Computed values

At the r2SCAN level, Mg$_{3}$N$_{2}$ in No. 194 shows an energy above the convex hull of competing phases of 67 meV atom⁻¹.
According to r2SCAN, La$_{5}$Cu$_{4}$GaAl$_{15}$ in No. 79 has an energy above the convex hull of competing phases of -9 meV atom⁻¹.
At the r2SCAN+rVV10 level, CdBiSb in P1 (remark: with spin-orbit coupling) shows an energy above the convex hull of competing phases of 126 meV atom⁻¹.
At the r2SCAN level, SmPt3Ge in P4/nmm shows an energy above the convex hull of competing phases of 19 meV atom⁻¹ and an electronic density of states at the Fermi level N(E$_{F}$) of 0.42 per eV per atom.
At the HSE06 level, Na$_{10}$CaIn$_{8}$TiS$_{20}$ in No. 10 shows an energy above the convex hull of competing phases of 23 meV atom⁻¹.
At the HSE06 level, Sr4SnN4 in P-1 (remark: with spin-orbit coupling) shows an energy above the convex hull of competing phases of 51 meV atom⁻¹.
At the r2SCAN level, Zr$_{2}$NbSi$_{2}$ in No. 127 shows an energy above the convex hull of competing phases of -12 meV atom⁻¹ and an electronic density of states at the Fermi level N(E$_{F}$) of 0.36 per eV per atom.
According to r2SCAN, Si$_{3}$B$_{22}$C$_{4}$ in No. 1 has an energy above the convex hull of competing phases of 64 meV atom⁻¹ and a cohesive energy E$_{c}$ of 6.27 eV/atom.